First-principles data

* PbSiGe₂ (P4̄m2): PET-OMAD-S (machine-learned potential) volume of the conventional unit cell (Z = 1) 103.7 Å³, volume per atom 25.93 Å³
* Cu₄SiP (R3̄m): PET-OMat-S (machine-learned potential) unit cell volume (hexagonal axes) 250.0 Å³, number of formula units Z 3
* Pt₂PTe₃ (P3̄m1): PBEsol unit cell volume 269.5 Å³, number of formula units Z 2
* Ba₂AlSi₃ (P6/mmm): r2SCAN unit-cell volume (Z = 2) 315.2 Å³, volume per atom 26.27 Å³
* PtPd₄Au₄ (I4/mmm): r2SCAN unit-cell volume 289.9 Å³, number of formula units Z 2
* anti-ReO3-type sodium nitride: r2SCAN+rVV10 cell volume (4 atoms) 103.6 Å³, volume per atom 25.91 Å³
* NiRhSn₄ (P4/mmm): r2SCAN volume of the unit cell 123.7 Å³, number of atoms in the cell 6
* HgH₄TeO₆ (Pna2₁): r2SCAN+rVV10 cell volume (48 atoms) 507.4 Å³
* MgRh3Al2 (P-3m1): r2SCAN unit cell volume (12 atoms) 162.8 Å³, volume per atom 13.57 Å³
* GaAlSb2 (Cm): PBEsol cell volume V 182.3 Å³, number of formula units Z 2
* CoFeO(PO₄) (C2/c): r2SCAN+rVV10 volume of the conventional unit cell 347.5 Å³, number of formula units Z 4
* ScMnNi₂P₂ (Pmn2₁): PBEsol volume of the unit cell 149.0 Å³, number of atoms in the cell 12
* K₃AlP₂ (P1̄): r2SCAN+rVV10 unit cell volume (48 atoms) 1384 Å³, volume per atom 28.83 Å³
* In₂TeSSe (Cc): PBEsol unit cell volume (Z = 4) 685.3 Å³
* ordered Sn₀.₂₅Si₀.₇₅O₂ (C2/m): rigid-ion Morse (force field) unit-cell volume (24 atoms) 220.1 Å³
* Hg₃CdTe₄ (Pc): r2SCAN unit cell volume 568.5 Å³, number of formula units Z 2, volume per atom 35.53 Å³